Simulation summary

Compound & Symmetry & Theory & Shortest distance from N to its first shell of neighbours [Å] & Longest distance from N to its first shell of neighbours [Å] \\
\hline
monoclinic strontium calcium iron nitride (SrCaFeN$_2$) & No. 12 & HSE06 hybrid DFT & 1.891 & 1.958 \\